First-principles data

- Sn₃Rh₂ [P6₃/mmc]: r2SCAN cell volume V (10 atoms) 204.6 Å³, volume per atom 20.46 Å³
- Sc2Co3Cu [R-3m]: r2SCAN conventional cell volume (hexagonal axes) 252.7 Å³, number of atoms in the cell 18
- Au₄Pd₄Sb [I4/mmm]: PBEsol cell volume V 292.5 Å³, number of formula units Z 2
- ordered K₀.₅Na₀.₅NbO₃ [P4/mmm]: SevenNet-0 (machine-learned potential) cell volume 131.2 Å³, number of atoms in the cell 10, volume per atom 13.12 Å³
- SbB3O6 [C2]: r2SCAN cell volume (Z = 2) 220.8 Å³
- Cd5Pb3S7Te [Cm]: r2SCAN unit-cell volume (Z = 2) 905.6 Å³
- Li4Sr2YAlSiN6 [Cm]: r2SCAN unit-cell volume (30 atoms) 364.2 Å³
- Pt₆Pd₅Mn [Immm]: r2SCAN volume of the conventional unit cell 360.7 Å³, number of formula units Z 2
- CoSr₃C₃PN₂ [Pm]: SevenNet-l3i5 (machine-learned potential) conventional cell volume (20 atoms) 401.3 Å³
- orthorhombic V₂FeO₄: PBE+U unit cell volume 627.2 Å³, number of atoms in the cell 56
- ordered InMo₀.₅W₀.₅N₃ [R3]: r2SCAN conventional cell volume (hexagonal axes) 367.5 Å³, number of atoms in the cell 30, volume per atom 12.25 Å³
- C₅H₈Se₃ [C2/c]: r2SCAN+rVV10 cell volume (64 atoms) 818.0 Å³, volume per atom 12.78 Å³
- HfTa2Zn3 [P4/mmm]: PET-OMat-S (machine-learned potential) conventional cell volume 100.6 Å³, number of formula units Z 1
- Li₅H₃ [P3̄m1]: rev-vdW-DF2 unit-cell volume 86.56 Å³, number of atoms in the cell 8
- Cu2GaScTe4 [I-4]: LDA conventional cell volume 435.3 Å³, number of formula units Z 2, volume per atom 27.21 Å³
- GaAlB2Sb4 [Amm2]: MACE-MPA-0+D3(BJ) (machine-learned potential) cell volume V 366.0 Å³, number of atoms in the cell 16
- YPd5P [P4/mmm]: r2SCAN unit cell volume (Z = 1) 113.7 Å³, volume per atom 16.24 Å³
- Ta5NbSi4 [P4/m]: PBEsol cell volume V 154.9 Å³, number of atoms in the cell 10
- Zr₂Ba₃Te₇ [I4/mmm]: PBEsol unit-cell volume 864.1 Å³, number of atoms in the cell 24, volume per atom 36.00 Å³
- Hf₂Ge [I4/mcm]: LDA unit-cell volume 219.2 Å³, number of formula units Z 4
- Zn₃Fe₃As₄ [Cm]: r2SCAN+rVV10 unit cell volume (Z = 2) 369.6 Å³
- Bi₃LiNa₂S₆ [P2/m]: PBEsol volume of the conventional unit cell 267.5 Å³, number of formula units Z 1
- Zr₃Hf [P6₃/mmc]: MACE-MPA-0 (machine-learned potential) volume of the unit cell 185.5 Å³, number of formula units Z 2, volume per atom 23.18 Å³
- In₂Hf₂N [R3̄m]: PBEsol unit cell volume (hexagonal axes) 273.7 Å³, number of atoms in the cell 15